| formula | symmetry | system | method | remark | result | experimental value |
|---|---|---|---|---|---|---|
| CrSi | P213 | (100) surface, ending in Cr over Si | DFT (r2SCAN) | - | work function 4.0 eV | CrSi (P213): work function = 3.47 eV (298 K) |
| C₂H₄N₂S₂ | No. 14 | under 1 GPa pressure | r²SCAN+D4 | - | volume 11 Å³/atom | - |
| Pt2AgAu | P4mm | - | hybrid DFT (HSE06) | - | calculated band gap 0.0 eV | - |
| ordered Mg₀.₅Cd₀.₅Se | No. 122 | temperature: 300 K | r²SCAN+rVV10 | - | frequency below which heat is carried (50%) 29 cm-1; frequency below which heat is carried (90%) 78 cm-1 | - |
| ordered Mg₀.₅Cd₀.₅SnAs₂ | No. 82 | C substituting for As, growth conditions most conducive to defect formation | r²SCAN+rVV10 with HSE06 band edges | - | formation energy with Fermi level at valence band top (charge 0) 3.29 eV; formation energy with Fermi level at valence band top (charge -1) 3.31 eV | - |
| La2ZrSe5 | Pnma | - | r²SCAN+rVV10 | - | elastic constant (C11) 92.5 GPa; elastic constant (C12) 64.6 GPa; elastic constant (C13) 34.1 GPa; elastic constant (C22) 139 GPa; elastic constant (C23) 63.5 GPa; elastic constant (C33) 116 GPa | - |
| RuIrCo | No. 25 | - | DFT (r2SCAN) | - | formation energy 0.1 eV/atom | - |
| ScZrFeCo | No. 216 | - | DFT (r2SCAN) | - | interband ε2 (0.5 eV) 23; interband ε2 (0.75 eV) 27; interband ε2 (1 eV) 38; interband ε2 (1.25 eV) 37; interband ε2 (1.5 eV) 31; interband ε2 (2 eV) 22 | - |
| ZrS2 | Fd-3m | - | DFT (r2SCAN) | - | quadrupole coupling size (S) 1.73 MHz; highest NQR line (S) 0.864 MHz | - |
| K3Nd2TmSe6 | C2/m | - | r²SCAN+rVV10 | 4f levels left out | energy above hull 6 meV/atom; density 4.91 g/cm³ | - |
| Li₃IBr₂ | No. 9 | - | r²SCAN+rVV10 | - | mean electron effective mass 0.40 m_e | - |
| Zr2Be17 | R-3m | - | DFT (r2SCAN) | - | mean Bader charge (Zr) 1.38 e | - |
| LaGaTe₂ | No. 11 | - | HSEsol | - | volume 29 Å³/atom | - |
| PbBi2Se4 | R-3m | - | HSE06+D3 | - | net magnetic moment 0.0 μB/atom | - |
| BiSb₂Se₅ | No. 55 | NM calculation | r²SCAN+rVV10 | - | density 6.12 g/cm³; cohesive energy 3.00 eV/atom | - |
| ordered Pd₂Sb₀.₅As₀.₅ | No. 36 | - | DFT (r2SCAN) | - | volume 17 Å³/atom | - |
| Na2CoSi4O10 | P-1 | - | r²SCAN+U | - | mean Bader charge (Na) 0.90 e; mean Bader charge (Co) 1.43 e; mean Bader charge (Si) 3.33 e; mean Bader charge (O) -1.66 e | - |
| LaMg₂NbN₄ | No. 31 | Eu substituting for La | hybrid DFT (HSE06) | - | transition level above valence band (0/-1) 2.27 eV; transition level below conduction band (0/-1) 1.24 eV | - |
| KTP-type RbSnO(AsO₄) | - | - | DFT (r2SCAN) | - | electron density of states mass 0.39 m_e; effective density of conduction states at 300 K 6.1e+18 per cm³; distance to the next conduction band 0.86 eV; hole mass 3.8 m_e; hole density of states mass 5.9 m_e; effective density of valence states at 300 K 3.6e+20 per cm³ | - |
| TiVGe | I4/mmm | - | WC | doubtful: it includes the strain energy of another functional's geometry | energy relative to the P4/nmm structure -1.17 meV/atom | - |
| V₈N | No. 136 | dilute Sc substituting for vanadium | DFT (r2SCAN) | - | heat of solution at saturation 1.73 eV; change of volume 7.3 Å³ per solute atom | - |
| BaCu₃In₃ | No. 59 | - | DFT (r2SCAN) | - | formation energy -0.2 eV/atom | - |
| L12 AgCu₃ | No. 221 | (1 1 1)-oriented surface, thickness t = 4.3 Å | TM | doubtful: it includes the strain energy of another functional's geometry | surface energy 1.6 J/m2 | - |
| La₂RhPtIn₄ | No. 38 | - | DFT (r2SCAN) | - | interband ε2 (3 eV) 14; interband ε2 (5 eV) 7.8 | - |